Computed values

## As3Sc2Ti (I4/mmm)
r2SCAN meta-GGA results
energy above the convex hull: 56 meV/atom
cohesion energy: 4.92 eV per atom
Fermi-level density of states: 0.38 per eV per atom
γ_band: 5.34 mJ/(mol K²)
ρ: 5.19 g/cm³

## WMnFeAl (F-43m)
PBEsol+DMFT results
electronic heat capacity coefficient: 1.448 mJ/(mol K²)

## half-Heusler RhSnTa
r2SCAN meta-GGA results
entropy of lattice vibrations at 50 K: 8.4 J/(mol K)
entropy of lattice vibrations at 100 K: 32.1 J/(mol K)
entropy of lattice vibrations at 200 K: 72.6 J/(mol K)
entropy of lattice vibrations at 298 K: 100.2 J/(mol K)
entropy of lattice vibrations at 600 K: 150.9 J/(mol K)
entropy of lattice vibrations at 1000 K: 189.0 J/(mol K)

## CaIPYb (R3m)
r2SCAN+rVV10 results
energy above the convex hull: 6 meV/atom
cohesion energy: 3.99 eV per atom
Fermi-level density of states: 0.43 per eV per atom
γ_band: 4.04 mJ/(mol K²)
ρ: 5.48 g/cm³
ΔE_f with SOC: -1.609 eV per atom

## La2Cu3AuSn4 (P-4m2)
r2SCAN meta-GGA results
energy above the convex hull: 5 meV/atom
cohesion energy: 4.14 eV per atom
Fermi-level density of states: 0.37 per eV per atom
γ_band: 8.6 mJ/(mol K²)
ρ: 8.54 g/cm³
ΔE_f with SOC: -0.542 eV per atom

## Fe9LaSi4 (I4/mcm)
r2SCAN meta-GGA results
energy above the convex hull: 33 meV/atom
cohesion energy: 4.90 eV per atom
Fermi-level density of states: 0.67 per eV per atom
γ_band: 22.3 mJ/(mol K²)
ρ: 6.61 g/cm³

## AlCr3Mg2S8 (R-3m)
r2SCAN meta-GGA results
entropy of lattice vibrations at 50 K: 14 J/(mol K)
entropy of lattice vibrations at 100 K: 69 J/(mol K)
entropy of lattice vibrations at 200 K: 207 J/(mol K)
entropy of lattice vibrations at 298 K: 321 J/(mol K)
entropy of lattice vibrations at 600 K: 547 J/(mol K)
entropy of lattice vibrations at 1000 K: 721 J/(mol K)

## Ru4SnTa2Zn (R-3m)
HSE06, harmonic, at constant volume results
heat capacity at 298 K in the harmonic approximation (HSE06): 186.4 J/(mol K)

## Cr8Ni (C2/m)
PBEsol+DMFT results
electronic heat capacity coefficient: 34.641 mJ/(mol K²)

## As3Ni4Y2Zn (P-4m2)
r2SCAN meta-GGA results
energy above the convex hull: 48 meV/atom
cohesion energy: 4.52 eV per atom
Fermi-level density of states: 0.44 per eV per atom
γ_band: 10.5 mJ/(mol K²)
ρ: 7.51 g/cm³

## Hf3GeO8 (P-43m)
r2SCAN meta-GGA results
C_v(50 K): 30 J/(mol K)
C_v(100 K): 85 J/(mol K)
C_v(200 K): 169 J/(mol K)
C_v(298 K): 218 J/(mol K)
C_v(600 K): 274 J/(mol K)
C_v(1000 K): 289 J/(mol K)

## BiCuSr (P6_3/mmc)
r2SCAN+rVV10 results
entropy of lattice vibrations at 50 K: 24.0 J/(mol K)
entropy of lattice vibrations at 100 K: 60.0 J/(mol K)
entropy of lattice vibrations at 200 K: 106.8 J/(mol K)
entropy of lattice vibrations at 298 K: 135.6 J/(mol K)
entropy of lattice vibrations at 600 K: 187.2 J/(mol K)
entropy of lattice vibrations at 1000 K: 225.3 J/(mol K)

## Co2MoRh(11-20) slab (P3m1), 4.0 Å film
PBEsol+DMFT results
electronic heat capacity coefficient: 106.32 mJ/(mol K²)

## LaY2Ir2PtZn3 (Amm2)
r2SCAN meta-GGA results
energy above the convex hull: 19 meV/atom
cohesion energy: 4.86 eV per atom
Fermi-level density of states: 0.49 per eV per atom
γ_band: 10.44 mJ/(mol K²)
ρ: 10.23 g/cm³
ΔE_f with SOC: -0.781 eV per atom

## Al3PdZr2 (R-3m)
r2SCAN meta-GGA results
energy above the convex hull: 0.0 meV/atom
cohesion energy: 5.13 eV per atom
Fermi-level density of states: 0.51 per eV per atom
γ_band: 7.26 mJ/(mol K²)
ρ: 5.89 g/cm³

## Ni5Sb2 (Ni → Fe substitution at 6 of 20 Ni sites)
r2SCAN meta-GGA results
remark: it fails the test of stability
(V_compound − V_elements)/V_elements: -18.2 %
heat of formation: -0.0348 eV/atom
reaction energy for formation from competing phases: 0.16 eV/atom

## Ag9In4 with 7/36 of the Ag sublattice occupied by Cu and 3/16 of the In sublattice by Bi
r2SCAN meta-GGA results
(V_compound − V_elements)/V_elements: -6.84 %
heat of formation: 0.00314 eV/atom
reaction energy for formation from competing phases: 0.049 eV/atom

## nickel monoaluminide (NiAl) (P2_13)
r2SCAN meta-GGA results
energy above the convex hull: 34 meV/atom
cohesion energy: 4.76 eV per atom
Fermi-level density of states: 0.27 per eV per atom
γ_band: 1.30 mJ/(mol K²)
ρ: 5.93 g/cm³
experiment: NiAl (Pm-3m): density = 5.86 g/cm³

## Hf5Ru6Sn (Immm)
r2SCAN meta-GGA results
energy above the convex hull: 4 meV/atom
cohesion energy: 6.87 eV per atom
Fermi-level density of states: 0.08 per eV per atom
γ_band: 2.2 mJ/(mol K²)
ρ: 13.35 g/cm³
ΔE_f with SOC: -0.808 eV per atom

## Cr3Na3Se8Ta (R-3m)
r2SCAN meta-GGA results
energy above the convex hull: 40 meV/atom
cohesion energy: 3.82 eV per atom
Fermi-level density of states: 0.17 per eV per atom
γ_band: 5.9 mJ/(mol K²)
ρ: 5.17 g/cm³
ΔE_f with SOC: -1.032 eV per atom

## Cu2Pd9V (P4/mmm)
r2SCAN meta-GGA results
energy above the convex hull: 25 meV/atom
cohesion energy: 4.25 eV per atom
Fermi-level density of states: 1.05 per eV per atom
γ_band: 29.6 mJ/(mol K²)
ρ: 11.01 g/cm³

## Eu2In3Tl (P3m1)
r2SCAN meta-GGA results
energy above the convex hull: 4 meV/atom
cohesion energy: 2.86 eV per atom
Fermi-level density of states: 0.16 per eV per atom
γ_band: 2.28 mJ/(mol K²)
ρ: 8.26 g/cm³
ΔE_f with SOC: -0.609 eV per atom

## CaO3Pt (R-3)
r2SCAN, quasi-harmonic to first order, at constant pressure, with the electrons' part, if any results
r2SCAN-calculated heat capacity Cp at 300 K: 96.0 J/(mol K)

## Sr2FeCo2NiP4 (P-4m2), double counting: fixed, bands: pbesol, kelvin: 600
PBEsol+DMFT at 600 K with a fixed double counting results
spectral weight on magnetic ions normalised to the total at the poorer edge of the DMFT energy gap, assigned 0 if there is no gap or a broad band sets it: 0.00 %
electronic heat capacity coefficient by DMFT: 48 mJ/(mol K²)

## In5Nb4Ni2 (P2/m)
r2SCAN meta-GGA results
energy above the convex hull: 101 meV/atom
cohesion energy: 4.36 eV per atom
Fermi-level density of states: 0.47 per eV per atom
γ_band: 12.2 mJ/(mol K²)
ρ: 8.78 g/cm³

## CaLaPt4 (F-43m)
r2SCAN meta-GGA results
energy above the convex hull: 0.0 meV/atom
cohesion energy: 5.90 eV per atom
Fermi-level density of states: 0.78 per eV per atom
γ_band: 11.04 mJ/(mol K²)
ρ: 13.73 g/cm³
ΔE_f with SOC: -1.085 eV per atom

## Rh2SnY (P6_3/mmc)
r2SCAN meta-GGA results
cohesion energy: 5.35 eV per atom
Fermi-level density of states: 0.62 per eV per atom
γ_band: 5.88 mJ/(mol K²)
ρ: 8.87 g/cm³
ΔE_f with SOC: -0.779 eV per atom

## FeMn (Pmmn)
r2SCAN meta-GGA results
energy above the convex hull: 48 meV/atom
cohesion energy: 3.90 eV per atom
Fermi-level density of states: 0.41 per eV per atom
γ_band: 1.92 mJ/(mol K²)
ρ: 7.32 g/cm³

## ordered Ba0.75Ca0.25Mg2 (R3m)
r2SCAN meta-GGA results
energy above the convex hull: 19 meV/atom
cohesion energy: 1.91 eV per atom
Fermi-level density of states: 0.99 per eV per atom
γ_band: 7.02 mJ/(mol K²)
ρ: 2.74 g/cm³

## Al2Pd (Fm-3m)
PET-OMAD-S (machine-learned potential) results
average linear thermal expansion coefficient at 300 K: 6.377 ×10⁻⁶ K⁻¹
mean Gruneisen parameter ⟨γ⟩ (300 K): 1.052
C_P(T = 300 K): 68.55 J/(mol K)
standard entropy at 298.15 K: 83.13 J/(mol K)

## Sr2AgGa3Sn4 (P-4m2)
r2SCAN meta-GGA results
energy above the convex hull: 71 meV/atom
cohesion energy: 3.14 eV per atom
Fermi-level density of states: 0.28 per eV per atom
γ_band: 6.6 mJ/(mol K²)
ρ: 6.16 g/cm³
ΔE_f with SOC: -0.339 eV per atom

## La3Y2TaN6 (C2/m)
r2SCAN meta-GGA results
energy above the convex hull: 48 meV/atom
cohesion energy: 6.35 eV per atom
Fermi-level density of states: 0.23 per eV per atom
γ_band: 6.5 mJ/(mol K²)
ρ: 7.81 g/cm³
ΔE_f with SOC: -1.619 eV per atom